Simulation summary

Sn4PdRh3 (Pm) was studied in r²SCAN, where its reflectivity (450 nm) equals 48 %, its reflectivity (550 nm) equals 54 %, its reflectivity (633 nm) equals 55 % and its reflectivity (650 nm) equals 55 %.
RhRu3Hf4 (Pmmm) was studied in r²SCAN, where its reflectivity (450 nm) equals 43 %, its reflectivity (550 nm) equals 45 %, its reflectivity (633 nm) equals 49 % and its reflectivity (650 nm) equals 49 %.
Rh2SrSb (R-3m) was studied in r²SCAN, where its reflectivity (450 nm) equals 43 %, its reflectivity (550 nm) equals 35 %, its reflectivity (633 nm) equals 50 % and its reflectivity (650 nm) equals 51 %.
Within r²SCAN, Heusler Co2FeGe (Fm-3m) is found to have a reflectivity (450 nm) of 43 %, a reflectivity (550 nm) of 66 %, a reflectivity (633 nm) of 57 % and a reflectivity (650 nm) of 57 %.
Within r²SCAN, Zr2HfO (Pnna) is found to have a reflectivity (450 nm) of 48 %, a reflectivity (550 nm) of 52 %, a reflectivity (633 nm) of 51 % and a reflectivity (650 nm) of 52 %.
BiIn2 (P63/mmc) was studied in r2SCAN+rVV10, where its reflectivity (450 nm) equals 79 %, its reflectivity (550 nm) equals 77 %, its reflectivity (633 nm) equals 74 % and its reflectivity (650 nm) equals 74 %.
Within r²SCAN, HfCu5Zn7 (Imm2) is found to have a reflectivity (450 nm) of 49 %, a reflectivity (550 nm) of 64 %, a reflectivity (633 nm) of 72 % and a reflectivity (650 nm) of 72 %.
Within r²SCAN, ordered BaAg2In1.5Ga0.5 (P-4m2) is found to have a reflectivity (450 nm) of 60 %, a reflectivity (550 nm) of 68 %, a reflectivity (633 nm) of 71 % and a reflectivity (650 nm) of 71 %.
Within r²SCAN, RuPt7 (Fm-3m) is found to have a reflectivity (450 nm) of 74 %, a reflectivity (550 nm) of 77 %, a reflectivity (633 nm) of 79 % and a reflectivity (650 nm) of 80 %.
SnRh3La3 (Cmcm) was studied in r²SCAN, where its reflectivity (450 nm) equals 49 %, its reflectivity (550 nm) equals 49 %, its reflectivity (633 nm) equals 50 % and its reflectivity (650 nm) equals 50 %.
Within r²SCAN, SnGaCa2N (P21/m) is found to have a reflectivity (450 nm) of 41 %, a reflectivity (550 nm) of 39 %, a reflectivity (633 nm) of 38 % and a reflectivity (650 nm) of 37 %.
ordered Sc2Ge0.75Si0.25Te (R-3m) was studied in r²SCAN, where its reflectivity (450 nm) equals 40 %, its reflectivity (550 nm) equals 39 %, its reflectivity (633 nm) equals 44 % and its reflectivity (650 nm) equals 45 %.
Within r²SCAN, FeV3 (Fm-3m) is found to have a reflectivity (450 nm) of 57 %, a reflectivity (550 nm) of 65 %, a reflectivity (633 nm) of 61 % and a reflectivity (650 nm) of 62 %.
Within r²SCAN, Hf4Ni2SbP (Pm) is found to have a reflectivity (450 nm) of 41 %, a reflectivity (550 nm) of 41 %, a reflectivity (633 nm) of 45 % and a reflectivity (650 nm) of 46 %.
Within r2SCAN+rVV10, SnSbTe4 (C2/m) is found to have a reflectivity (450 nm) of 64 %, a reflectivity (550 nm) of 63 %, a reflectivity (633 nm) of 63 % and a reflectivity (650 nm) of 63 %.
Within r²SCAN, CdPt5Sb (P4/mmm) is found to have a reflectivity (450 nm) of 63 %, a reflectivity (550 nm) of 68 %, a reflectivity (633 nm) of 68 % and a reflectivity (650 nm) of 68 %.
double perovskite ReMgSr2O6 was studied in r²SCAN, where its reflectivity (450 nm) equals 18 %, its reflectivity (550 nm) equals 14 %, its reflectivity (633 nm) equals 12 % and its reflectivity (650 nm) equals 11 %.
GaCa (Cmcm) was studied in r²SCAN, where its reflectivity (450 nm) equals 51 %, its reflectivity (550 nm) equals 54 %, its reflectivity (633 nm) equals 62 % and its reflectivity (650 nm) equals 63 %.
Within r²SCAN, Lu3C2H (Immm) is found to have a reflectivity (450 nm) of 33 %, a reflectivity (550 nm) of 34 %, a reflectivity (633 nm) of 34 % and a reflectivity (650 nm) of 34 %.
Within r²SCAN, MgRhCu4 (F-43m) is found to have a reflectivity (450 nm) of 66 %, a reflectivity (550 nm) of 68 %, a reflectivity (633 nm) of 67 % and a reflectivity (650 nm) of 66 %.
SnP2 (Cmmm) was studied in r²SCAN, where its reflectivity (450 nm) equals 43 %, its reflectivity (550 nm) equals 50 %, its reflectivity (633 nm) equals 49 % and its reflectivity (650 nm) equals 49 %.
InNbTaC (P-6m2) was studied in r²SCAN, where its reflectivity (450 nm) equals 49 %, its reflectivity (550 nm) equals 46 %, its reflectivity (633 nm) equals 46 % and its reflectivity (650 nm) equals 46 %.
Within r²SCAN, Ba2Mg4Sn3Sb (P-4m2) is found to have a reflectivity (450 nm) of 55 %, a reflectivity (550 nm) of 50 %, a reflectivity (633 nm) of 43 % and a reflectivity (650 nm) of 42 %.
Within r²SCAN, Sn2Au3Ca2 (R-3m) is found to have a reflectivity (450 nm) of 61 %, a reflectivity (550 nm) of 60 %, a reflectivity (633 nm) of 57 % and a reflectivity (650 nm) of 57 %.